Simulation summary

compound, symmetry, case, functional, remark, result
Ag2STe, "P1, No. 1", -, r²SCAN+rVV10, -, calculated VBM–CBM gap 0.6 eV
Ti2CoPt, P2/m, -, DFT (r2SCAN), -, 3d orbital population per Ti atom (occupied states) 2.9; Ti 3d-band center vs. EF (occupied states) -2.31 eV; 3d orbital population per Co atom (occupied states) 7.8; Co 3d-band center vs. EF (occupied states) -2.57 eV; 5d orbital population per Pt atom (occupied states) 8.9; Pt 5d-band center vs. EF (occupied states) -4.35 eV
CaCu2S4Zr, "I222, No. 23", at 3 GPa, DFT (r2SCAN), -, V/N 19 Å³ per atom
Nb2OF8, P2/c, "F vacancy, site 4g at 0.46 0.1 0.08", hybrid DFT (HSE06), -, (0/+) charge transition level above the VBM 4.71 eV; (0/+) charge transition level below the CBM 1.67 eV
MnCu4Sn, F-43m, -, DFT-PBEsol, -, ħω_p for each spin channel 2.4 eV; DOS at EF per spin channel 0.10 per eV per atom; electron–phonon coupling constant λ for each spin channel 0.17; transport EPC parameter in each spin channel 0.18
PtP2S6, C2, holes, HSE06 + spin-orbit coupling, -, maximum PF/τ at 300 K with a Seebeck coefficient of at least 100 μV/K in magnitude 8.3 ×10¹⁰ W/(m K² s)
Y4Zn, "C2/m, No. 12", -, DFT (r2SCAN), -, ΔEf -0.1 eV/atom
Pb2BiIn3S8, C2/m, (11-1) surface, DFT (r2SCAN), -, surface formation energy 0.3 J m⁻²
C2CuGaHf4, "P-6m2, No. 187", -, SevenNet-0 (machine-learned potential), -, V/N 16 Å³ per atom
Cl2Li4O, "I4/mmm, No. 139", -, r²SCAN shifted to the HSE06 gap, -, static refractive index n(0) 1.69; high-frequency dielectric constant ε∞ 2.87; real refractive index (589 nm) 1.71; static electronic birefringence 0.000; double refraction for 589 nm light 0.001; reciprocal dispersive power 49
BSc2SnZr, "P4/mmm, No. 123", -, DFT (r2SCAN), -, calculated band gap including spin-orbit coupling 0.00 eV
Al2Ge2Mg, "P-3m1, No. 164", -, SevenNet-0 (machine-learned potential), -, lowest zone-center optical phonon frequency (negative if imaginary) 67.58 cm^-1
CeCoGe, "P4/nmm, No. 129", -, DFT (r2SCAN), -, principal EFG component Vzz at the Co site -2.92 ×10²¹ V/m²; EFG asymmetry parameter η at the Co site 0.00; abs(CQ) for Co 29.6 MHz; highest ν_NQR(Co) 6.35 MHz; principal EFG component Vzz at the Ge site 1.15 ×10²¹ V/m²; EFG asymmetry parameter η at the Ge site 0.00
YSc2N3, P-3m1, "C on N's site, site 1b at 0 0 0.5, in the growth that favours it most", r²SCAN with HSE06 band edges, -, formation energy E_f of the defect with charge 0 for a Fermi level at the top of the valence band 1.05 eV; formation energy E_f of the defect with charge -1 for a Fermi level at the top of the valence band 1.51 eV
Cd2Sn2As3P, C2, -, HSE06 + spin-orbit coupling, -, "intrinsic thermopower along the most conductive direction at 300 K -556 μV/K; intrinsic thermopower along the most conductive direction at 600 K -311 μV/K; intrinsic thermopower along the most conductive direction at 900 K -201 μV/K; S (undoped, second-best conducting axis, 300 K) -700 μV/K; S (undoped, second-best conducting axis, 600 K) -343 μV/K; S (undoped, second-best conducting axis, 900 K) -220 μV/K"
Ag2InSnTe4, I-42m, -, r²SCAN+rVV10, -, unscreened Drude ħω_p 2.04 eV; minimum unscreened plasma energy over polarizations 1.10 eV; first (lowest) plasmon energy 0.65 eV; threshold photon energy ħω_ib for interband absorption 0.82 eV; photon-energy span of the clear window above the plasmon 0.17 eV; fraction of incident sunlight absorbed by an opaque specimen 71 %
BaCsP3, "C2/m, No. 12", -, r²SCAN+rVV10, -, average Cs Bader charge 0.74 e; average Ba Bader charge 1.33 e; average P Bader charge -0.69 e
(10-11)-oriented delta-AuSn surface, "P63/mmc, No. 194", terminated by a half layer of Au over Sn, DFT (r2SCAN), -, mean tensile surface stress (τ11 + τ22)/2 0.6 N/m
PdRh5, "P4/mmm, No. 123", -, MS-PBEl, -, V/N 14 Å³ per atom
TlSe-type GaInSe2, -, -, SCAN+rVV10, doubtful: it includes the strain energy of another functional's geometry, ΔEf -0.5 eV/atom
Mg2Pd2Zn3, C2/m, -, DFT (r2SCAN), -, resistivity–mean free path product along the worst axis 11.2 ×10⁻¹⁶ Ω m²
NiRh, C2, -, DFT (r2SCAN), -, resistivity–mean free path product along the worst axis 11.4 ×10⁻¹⁶ Ω m²; spin polarization of the current -13 %
C2Ta2Zr, "Immm, No. 71", -, DFT (r2SCAN), -, real part of the dielectric constant at a wavelength of 633 nm 5.9; ε″(633 nm) 16
FeGeRuTi, "F-43m, No. 216", -, DFT (r2SCAN), -, directionally averaged high-frequency permittivity 29.18